DFT (r2SCAN) gives cubic NiCuAu$_2$ [Fm$\bar{3}$m, #225] a cell volume (Z = 4) of 227.0 Å³. DFT (r2SCAN) gives tetragonal LaAgOSe [P4/nmm, #129] a volume of the conventional unit cell of 160.3 Å³ and a number of atoms in the cell of 8. revPBE predicts that 4H-germanium has a cell volume of 195.4 Å³ and a number of atoms in the cell of 8. hybrid DFT (HSE06) gives tetragonal Zn$_5$OTe$_4$ [I$\bar{4}$, #82] a conventional cell volume (Z = 2) of 489.1 Å³.